Calculated properties

Compound; Space group; Theory; in-plane (ab) electron effective mass [m0]; Effective electron mass in the c direction [m0]
gold(III) fluoride; R3̄c; r²SCAN; 0.77; 0.69